Simulation summary

Calculations on orthorhombic Ni2SiO4 in Pnma, no. 62 (300 K) with r2SCAN+U yield a κL,a of 8.7 W/(m K), a b-axis lattice thermal conductivity of 13 W/(m K) and a κL along c of 16 W/(m K). With r2SCAN+rVV10 with HSE06 band edges, we obtain for the point defect W_In in InP a (+2/+1) defect level above the top of the valence band of 0.02 eV, a (+2/+1) defect level below the bottom of the conduction band of 1.39 eV, a (+1/0) defect level above the top of the valence band of 1.14 eV and a (+1/0) defect level below the bottom of the conduction band of 0.28 eV. With r2SCAN, we obtain for monoclinic Zn11PtHf in C2/m, no. 12 a mean Bader charge on hafnium atoms of 1.52 e, a mean Bader charge on platinum atoms of -1.31 e and a mean Bader charge on zinc atoms of -0.02 e. With r2SCAN with spin–orbit coupling, we obtain for electron carriers in tetragonal CuAgBa2S2F2 in P-4m2, no. 115 a Seebeck coefficient at 600 K and a carrier concentration of 1e+18 cm⁻³ of -471 μV/K, a Seebeck coefficient at 600 K and a carrier concentration of 1e+19 cm⁻³ of -277 μV/K and a Seebeck coefficient at 600 K and a carrier concentration of 1e+20 cm⁻³ of -110 μV/K. With r2SCAN, we obtain for tetragonal Au2SrF8 in I422, no. 97 a mean atoms-in-molecules (AIM) basin volume for Sr of 16.6 Å3, a mean atoms-in-molecules (AIM) basin volume for Au of 17.2 Å3 and a mean atoms-in-molecules (AIM) basin volume for F of 15.3 Å3. Calculations on FeIrNi6 in P4/mmm with LDA (remark: doubtful) yield a magnetocrystalline anisotropy energy (positive for an easy axis) of 0.026 meV/atom and a MCA energy density (+ easy axis, − easy plane) of 0.383 MJ/m³. Calculations on SrRhGe2Si in I4mm with r2SCAN yield a zz component of the Ge electric-field-gradient tensor in its principal axis system of 13.6 ×10²¹ V/m², an EFG asymmetry (Ge) of 0.29, an absolute value of the nuclear quadrupole coupling constant of germanium of 64.4 MHz, a highest nuclear quadrupole resonance frequency of germanium of 10.7 MHz, a zz component of the Si electric-field-gradient tensor in its principal axis system of -3.60 ×10²¹ V/m² and an EFG asymmetry (Si) of 0.00. With PBEsol, we obtain for orthorhombic FeTiO3 in Amm2, no. 38 an E_form of -2.19 eV atom⁻¹. Experimentally, FeTiO3 (ilmenite, R-3) has a formation enthalpy of -1232 kJ/mol (298 K).